[r2SCAN+rVV10] GeC (Immm, No. 71): volume of the unit cell (Z = 8) = 257.4 Å³
[DFT-LDA] RuCoNiAl3 (P4mm): volume of the conventional unit cell = 71.16 Å³, number of formula units Z = 1
[PET-OMAD-S (machine-learned potential)] La3Y2 (R-3m, No. 166): unit cell volume (hexagonal axes) = 490.6 Å³, number of formula units Z = 3, volume per atom = 32.71 Å³
[MACE-MPA-0+D3(BJ) (machine-learned potential)] SnO2 (I-42d, No. 122): volume of the unit cell (Z = 4) = 264.4 Å³, volume per atom = 22.03 Å³